LiDySe$_{2}$ [R$\bar{3}$m] by DFT (PBEsol) -> cell volume V (hexagonal axes) 266.4 Å³, number of atoms in the cell 12, volume per atom 22.20 Å³
In$_{7}$GaAl$_{2}$P$_{6}$As$_{4}$ [C2] by r2SCAN meta-GGA -> conventional cell volume 1002 Å³, number of formula units Z 2, volume per atom 25.06 Å³
Pr3AlC [Pm-3m] by SevenNet-l3i5 (machine-learned potential) -> unit-cell volume 136.7 Å³, number of atoms in the cell 5
Cu4Sn3Pb5 [P-43m] by r2SCAN meta-GGA -> cell volume V 289.0 Å³, number of atoms in the cell 12, volume per atom 24.08 Å³
SrZn$_{2}$AgGa [I4mm] by r2SCAN meta-GGA -> unit cell volume (10 atoms) 209.8 Å³, volume per atom 20.98 Å³
Zr$_{3}$SnSe$_{6}$Te$_{2}$ [P1] by r²SCAN+D3(BJ) -> unit-cell volume 336.3 Å³, number of atoms in the cell 12
TiIrRhGa [F-43m] by MS0 -> cell volume (Z = 4) 225.8 Å³
ordered AlP$_{0.5}$As$_{0.5}$ [R3m] by r²SCAN+rVV10 -> cell volume V (hexagonal axes, 12 atoms) 258.8 Å³
Sn$_{3}$S$_{4}$ [C2/m] by r²SCAN+rVV10 -> volume of the conventional unit cell 370.7 Å³, number of formula units Z 2
CuAl [R$\bar{3}$m] by DFT (PBEsol) -> unit cell volume (hexagonal axes, Z = 3) 80.39 Å³
BaAu2S2 [I41/amd] by HSE06 hybrid DFT -> cell volume (20 atoms) 549.0 Å³
Mg4InPSe4 [Cmc21] by r²SCAN+rVV10 -> unit cell volume 1044 Å³, number of formula units Z 4
Cd$_{3}$Se$_{2}$S [Cc] by r²SCAN+rVV10 -> conventional cell volume 653.0 Å³, number of formula units Z 4
NdInO [P4/nmm] by DFT (PBEsol) -> volume of the unit cell (6 atoms) 129.6 Å³, volume per atom 21.60 Å³
Ba$_{2}$Nb$_{5}$O$_{9}$ [P4/mmm] by HSE06 hybrid DFT -> unit-cell volume (Z = 1) 211.2 Å³
Ni$_{2}$GaAs [Pmn2$_{1}$] by MACE-MPA-0 (machine-learned potential) -> volume of the conventional unit cell (8 atoms) 111.4 Å³, volume per atom 13.93 Å³
Ta$_{2}$Nb$_{3}$Os$_{4}$ [I4/mmm] by r2SCAN meta-GGA -> unit cell volume 295.2 Å³, number of atoms in the cell 18
cesium nitrate (CsNO$_{3}$) [R3m] by SevenNet-0 (machine-learned potential) -> cell volume (hexagonal axes, 15 atoms) 335.9 Å³, volume per atom 22.39 Å³
CsRbMg$_{2}$Sb$_{2}$ [P4mm] by DFT (PBEsol) -> unit cell volume 207.3 Å³, number of formula units Z 1
o-Ni$_{4}$B$_{3}$ by MACE-MPA-0 (a learned potential that was trained on PBE), at its own relaxed structure and not DFT's -> volume of the unit cell 233.2 Å³, number of atoms in the cell 28
MnNiTe$_{2}$ [P$\bar{3}$m1] by DFT (PBE) -> unit cell volume (Z = 1) 81.56 Å³
Ca$_{2}$Pd$_{3}$Si [R$\bar{3}$m] by DFT (PBEsol) -> unit cell volume (hexagonal axes, 18 atoms) 319.5 Å³
In2AlSb3 [I4/mmm] by MACE-MPA-0 (machine-learned potential) -> conventional cell volume 325.4 Å³, number of formula units Z 2
Cd$_{3}$Zn$_{3}$SSe$_{5}$ [P3m1] by Stillinger-Weber (force field) -> volume of the unit cell (Z = 1) 295.9 Å³